DFT results

According to DFT-PBEsol, SrMgAsH (P3m1) (remark: doubtful: it relaxed to a cell whose proportions differ from the given one's by over 8%) has a volume of the unit cell (4 atoms) of 76.13 Å³.